Calculated properties

BaEu(OH)2Cl2 in P3m1 by r2SCAN -> unit-cell volume 159.8 Å³, number of formula units Z 1
Mg2Ir3Ge in P63/mmc by r2SCAN -> unit-cell volume 191.0 Å³, number of formula units Z 2
MgRhNiIn in F-43m by HSE06 -> unit-cell volume 239.8 Å³, number of atoms in the cell 16
monoclinic Y2SiGeO7 in P21/m by r2SCAN+D3(BJ)-ATM -> unit-cell volume 288.7 Å³, number of atoms in the cell 22, volume per atom 13.12 Å³
orthorhombic Al2Ni4TiSc in Amm2 by PBEsol -> unit-cell volume (Z = 2) 216.6 Å³
monoclinic Al2Ag2STeSe2 in C2 by PET-MAD-S 1.6 (machine-learned potential) -> unit-cell volume 401.7 Å³, number of atoms in the cell 16
Li2Cu5Zn5 in P3m1 by r2SCAN -> unit-cell volume (Z = 1) 149.8 Å³
V4CN3 in P2/m by PBEsol -> unit-cell volume (Z = 1) 67.23 Å³, volume per atom 8.404 Å³
tetragonal Al2GaPN4 in I-42m by PET-OMat-S (machine-learned potential) -> unit-cell volume 180.6 Å³, number of atoms in the cell 16, volume per atom 11.29 Å³
L12 Au3Ni by r2SCAN -> unit-cell volume 63.16 Å³, number of formula units Z 1
orthorhombic V2BaSb2 in Pnma by r2SCAN -> unit-cell volume (Z = 4) 571.4 Å³
monoclinic WSb2S in C2/m by MACE-MPA-0 (machine-learned potential) -> unit-cell volume 404.0 Å³, number of atoms in the cell 16, volume per atom 25.25 Å³
monoclinic V(C4O4)F·2H2O in P21/c by r2SCAN+U+rVV10 -> unit-cell volume 318.1 Å³, number of formula units Z 2
Y2ScAlN4 in P2/m by PBEsol -> unit-cell volume 96.66 Å³, number of formula units Z 1
rhombohedral Li2KAs in R-3m by MS2 -> unit-cell volume (hexagonal axes, Z = 3) 281.4 Å³
tetragonal PtSe in P42/m by PBEsol -> unit-cell volume (Z = 8) 311.3 Å³